Within PBEsol, Y2Ni (P3m1) is found to have a cell volume (Z = 7) of 491.6 Å³.
ZrMoS<sub>8</sub> (zirconium molybdenum sulfide) (P422, #89) was studied in LDA, where its cell volume (10 atoms) equals 179.7 Å³.
Within r2SCAN+rVV10, CsK<sub>2</sub>P (cesium potassium phosphide) (P-3m1, #164) is found to have a cell volume (Z = 2) of 299.3 Å³.
Within Stillinger-Weber (force field), HgS (mercury sulfide) (Pmmn, #59) is found to have a cell volume (12 atoms) of 346.3 Å³.
Within HSE06+D3, BCl (P4<sub>2</sub>/nmc, #137) is found to have a cell volume of 382.5 Å³ and a number of atoms in the cell of 16.
BiSc2O2 (I4/mmm) was studied in r2SCAN, where its cell volume (Z = 2) equals 171.2 Å³.
HfSiO4 (P312) was studied in PBEsol, where its cell volume (Z = 2) equals 275.3 Å³ and its volume per atom equals 22.94 Å³.
Within r2SCAN+rVV10, Cd<sub>2</sub>ZnBr<sub>6</sub> (cadmium zinc bromide) (Cm, #8) is found to have a cell volume (18 atoms) of 508.9 Å³.